Computed values

Crystal  Method  Remark  Result
Fm-3m Ca(100)/Cmc2_1 Ca3Ti2O7(100)  r²SCAN+rVV10  this method failed a lab check: work of separation  ideal work of separation (W_sep) 1.53 J/m2
Cmcm HfSi2(010)/I4mm BaSrTi2O6(110) [perovskite (100)]  r²SCAN+rVV10  this method failed a lab check: work of separation  ideal work of separation (W_sep) 2.37 J/m2
P4_2/mnm GeO2(100)/P2/c InTaO4(010)  r²SCAN+rVV10  -  ideal work of separation (W_sep) 0.32 J/m2; minimum interfacial distance 2.53 angstrom; interface dipole potential step ΔV -0.27 eV
P6_422 TaSi2(0001)/P-3m1 La2O2Se(0001)  r²SCAN+rVV10  this method failed a lab check: work of separation  ideal work of separation (W_sep) 1.56 J/m2
Fm-3m SnTe(111) on R-3m GeSb2Te4(0001)  r²SCAN+rVV10  -  ideal work of separation (W_sep) 0.453 J/m2; minimum interfacial distance 3.27 angstrom
Cmcm YSi(010)/Pm-3m ScPd3(110)  r²SCAN+rVV10  -  ideal work of separation (W_sep) 3.59 J/m2; minimum interfacial distance 2.41 angstrom; contact potential across the interface -2.08 eV
F-43m TiPtGe(110)/I4/mmm La2O2Te(103)  r²SCAN+rVV10  -  ideal work of separation (W_sep) 1.47 J/m2; minimum interfacial distance 1.93 angstrom; interface dipole potential step ΔV 1.68 eV
C2/m Ga2O3(100)/Fm-3m MgO(100)  r²SCAN+rVV10  -  ideal work of separation (W_sep) 2.06 J/m2; minimum interfacial distance 2.05 angstrom; interface dipole potential step ΔV 1.34 eV